First-principles data

At the DFT-r2SCAN level, La2IrSn3 (space group Cm) shows an interband contribution to ε2 at 3 eV of 14 and an interband contribution to ε2 at 5 eV of 8.7.

At the DFT-r2SCAN level, CuNiSrSi (space group No. 164) shows an interband contribution to ε2 at 0.5 eV of 37, an interband contribution to ε2 at 0.75 eV of 25, an interband contribution to ε2 at 1 eV of 12, an interband contribution to ε2 at 1.25 eV of 12, an interband contribution to ε2 at 1.5 eV of 11 and an interband contribution to ε2 at 2 eV of 12.

At the DFT-r2SCAN level, Pd4Cu3Au (space group Pmma) shows an interband contribution to ε2 at 3 eV of 11 and an interband contribution to ε2 at 5 eV of 5.4.

At the DFT-r2SCAN level, ScMo2 (space group Fd-3m) shows an interband contribution to ε2 at 0.5 eV of 99, an interband contribution to ε2 at 0.75 eV of 66, an interband contribution to ε2 at 1 eV of 36, an interband contribution to ε2 at 1.25 eV of 30, an interband contribution to ε2 at 1.5 eV of 35 and an interband contribution to ε2 at 2 eV of 35.

According to DFT-r2SCAN, RhRuTiHf (space group No. 216) has an interband contribution to ε2 at 3 eV of 19 and an interband contribution to ε2 at 5 eV of 14.

According to DFT-r2SCAN, Y2Ni6B (space group R-3m) has an interband contribution to ε2 at 0.5 eV of 77, an interband contribution to ε2 at 0.75 eV of 37, an interband contribution to ε2 at 1 eV of 31, an interband contribution to ε2 at 1.25 eV of 27, an interband contribution to ε2 at 1.5 eV of 28 and an interband contribution to ε2 at 2 eV of 27.

At the DFT-r2SCAN level, Ir4TaCa2Ge3 (space group No. 115) shows an interband contribution to ε2 at 3 eV of 14 and an interband contribution to ε2 at 5 eV of 8.9.

At the DFT-r2SCAN level, ZnAg4Mg2 (space group No. 65) shows an interband contribution to ε2 at 3 eV of 5.3 and an interband contribution to ε2 at 5 eV of 2.7.

According to DFT-r2SCAN, Rh2Mg5Y (space group No. 71) has an interband contribution to ε2 at 3 eV of 11 and an interband contribution to ε2 at 5 eV of 3.7.

According to DFT-r2SCAN, PtPdIr (space group No. 12) has an interband contribution to ε2 at 3 eV of 13 and an interband contribution to ε2 at 5 eV of 4.4.

At the DFT-r2SCAN level, Ni3Pt2Al4 (space group C2/m) shows an interband contribution to ε2 at 0.5 eV of 57, an interband contribution to ε2 at 0.75 eV of 39, an interband contribution to ε2 at 1 eV of 30, an interband contribution to ε2 at 1.25 eV of 19, an interband contribution to ε2 at 1.5 eV of 16 and an interband contribution to ε2 at 2 eV of 13.

According to DFT-r2SCAN, MgAl (space group I41/a) has an interband contribution to ε2 at 0.5 eV of 97, an interband contribution to ε2 at 0.75 eV of 62, an interband contribution to ε2 at 1 eV of 52, an interband contribution to ε2 at 1.25 eV of 55, an interband contribution to ε2 at 1.5 eV of 59 and an interband contribution to ε2 at 2 eV of 39.

According to DFT-r2SCAN, Pd8Fe (space group No. 139) has an interband contribution to ε2 at 0.5 eV of 75, an interband contribution to ε2 at 0.75 eV of 53, an interband contribution to ε2 at 1 eV of 50, an interband contribution to ε2 at 1.25 eV of 44, an interband contribution to ε2 at 1.5 eV of 38 and an interband contribution to ε2 at 2 eV of 21.

According to DFT-r2SCAN, GaIrSr (space group No. 129) has an interband contribution to ε2 at 0.5 eV of 2.2, an interband contribution to ε2 at 0.75 eV of 13, an interband contribution to ε2 at 1 eV of 56, an interband contribution to ε2 at 1.25 eV of 42, an interband contribution to ε2 at 1.5 eV of 25 and an interband contribution to ε2 at 2 eV of 16.

At the DFT-r2SCAN level, GaNbSc (space group No. 129) shows an interband contribution to ε2 at 0.5 eV of 36, an interband contribution to ε2 at 0.75 eV of 29, an interband contribution to ε2 at 1 eV of 27, an interband contribution to ε2 at 1.25 eV of 39, an interband contribution to ε2 at 1.5 eV of 31 and an interband contribution to ε2 at 2 eV of 19.

At the DFT-r2SCAN level, Sr2Pd2Pb (space group C2/c) shows an interband contribution to ε2 at 0.5 eV of 66, an interband contribution to ε2 at 0.75 eV of 28, an interband contribution to ε2 at 1 eV of 23, an interband contribution to ε2 at 1.25 eV of 24, an interband contribution to ε2 at 1.5 eV of 18 and an interband contribution to ε2 at 2 eV of 13.